DFT results

MACE-MPA-0 (machine-learned potential) predicts that tetragonal antimony sesquioxide (P4_2/mcm) has a cell volume V (10 atoms) of 153.2 Å³.